r²SCAN+rVV10 with HSE06 band edges predicts that PdF4(110) on hexagonal MoS2(0001), coincidence cell 2 has a valence offset (film less substrate) of -1.84 eV and a conduction offset (film less substrate) of -0.328 eV.
r²SCAN+rVV10 with HSE06 band edges gives LaTaO4(100) on NiF2(100), coincidence cell 2 a valence offset (film less substrate) of 0.962 eV and a conduction offset (film less substrate) of -0.0280 eV.
r²SCAN+rVV10 with HSE06 band edges predicts that Fm-3m BaS(100) on Fm-3m K2PdCl6(100) has a valence offset (film less substrate) of 1.80 eV and a conduction offset (film less substrate) of 2.73 eV.
r²SCAN+rVV10 with HSE06 band edges predicts that cubic C(100) on Ca2SiO4(110), coincidence cell 4 has a valence offset (film less substrate) of -1.06 eV and a conduction offset (film less substrate) of -1.69 eV.
r²SCAN+rVV10 gives CdSiAs2(110) on CdGeAs2(110) (remark: not checked against measurements) a valence offset (film less substrate) of -0.23 eV and a conduction offset (film less substrate) of 0.76 eV.
r²SCAN+rVV10 with HSE06 band edges gives CdSnP2(101) on CdGeAs2(101), coincidence cell 2 (remark: not checked against measurements) a valence offset (film less substrate) of -0.47 eV and a conduction offset (film less substrate) of 0.28 eV.
r²SCAN+rVV10 with HSE06 band edges gives Nd2O3(0001) on GaAs(111)B (remark: 4f levels left out) a valence offset (film less substrate) of -2.21 eV and a conduction offset (film less substrate) of 1.76 eV.
r²SCAN+rVV10 with HSE06 band edges predicts that P-4m2 CdZnTe2(100) [zincblende (110)] on Pm-3m Sr3BiN(110) has a valence offset (film less substrate) of -1.39 eV and a conduction offset (film less substrate) of -0.582 eV.
r²SCAN+rVV10 with HSE06 band edges predicts that I4/mmm Ca4P2O(101) on Pm-3m BaSnO3(100), fit 3 has a valence offset (film less substrate) of 2.29 eV and a conduction offset (film less substrate) of 1.74 eV.
r²SCAN+rVV10 with HSE06 band edges predicts that BaSnO3(100) on InGaAs2(001) [zincblende (100)] has a valence offset (film less substrate) of -1.85 eV and a conduction offset (film less substrate) of 0.178 eV.
r²SCAN+rVV10 with HSE06 band edges predicts that Si(111) on CaIr2P2(0001) has a valence offset (film less substrate) of -0.36 eV.
r²SCAN+rVV10 with HSE06 band edges predicts that Ca2Ga2O5(010) on MgTi2O5(001) has a valence offset (film less substrate) of 0.56 eV and a conduction offset (film less substrate) of 0.11 eV.
r²SCAN+rVV10 with HSE06 band edges gives F-43m AlP(110) on P-4m2 InGaP2(112) [zincblende (110)] (remark: not checked against measurements) a valence offset (film less substrate) of -0.84 eV and a conduction offset (film less substrate) of -0.36 eV.
HSE06 predicts that AgAlS2(101) on CuAlSe2(101) (remark: not checked against measurements) has a valence offset (film less substrate) of -1.06 eV and a conduction offset (film less substrate) of -0.18 eV.
r²SCAN+rVV10 with HSE06 band edges gives AlGaN2(100) [wurtzite (11-20)] on GaP(110) a valence offset (film less substrate) of -1.57 eV and a conduction offset (film less substrate) of 0.606 eV.
r²SCAN+rVV10 predicts that I-42d CuInSe2(110) on P-4m2 InGaAs2(100) [zincblende (110)] (remark: not checked against measurements) has a valence offset (film less substrate) of 0.08 eV and a conduction offset (film less substrate) of -0.14 eV.
Measurements on the interface of InP with CdS find a valence band offset of 0.77 eV (InP's edge is the higher, (110) face, crystalline CdS on InP(110), photoemission). r²SCAN+rVV10 gives cubic CdS(110) on InP(110) a valence offset (film less substrate) of -0.75 eV.
r²SCAN+rVV10 with HSE06 band edges predicts that AlSb(100) on SrTiO3(100) has a valence offset (film less substrate) of 3.22 eV and a conduction offset (film less substrate) of 1.44 eV.
r²SCAN+rVV10 with HSE06 band edges predicts that LiC(011) on Sb2Se3(101), coincidence cell 2 has a valence offset (film less substrate) of -0.945 eV and a conduction offset (film less substrate) of 2.36 eV.
r²SCAN+rVV10 with HSE06 band edges gives Ge(100) on BaSnO3(100) a valence offset (film less substrate) of 2.83 eV and a conduction offset (film less substrate) of 0.917 eV.
r²SCAN+rVV10 with HSE06 band edges predicts that RuGa2(001) on KPrTe2(0001) (remark: 4f levels left out) has a valence offset (film less substrate) of 0.03 eV and a conduction offset (film less substrate) of -0.99 eV.
r²SCAN+rVV10 with HSE06 band edges gives P6/mmm Li3N(10-10) on P4/n SrBr2(100) a valence offset (film less substrate) of 3.81 eV and a conduction offset (film less substrate) of 0.30 eV.
r²SCAN+rVV10 with HSE06 band edges predicts that I41/a BaWO4(001) on Fm-3m NiO(100) has a valence offset (film less substrate) of -2.26 eV and a conduction offset (film less substrate) of -0.676 eV.
r²SCAN+rVV10 with HSE06 band edges predicts that KCl(110) on CuInO2(01-12) has a valence offset (film less substrate) of -2.99 eV and a conduction offset (film less substrate) of 1.92 eV.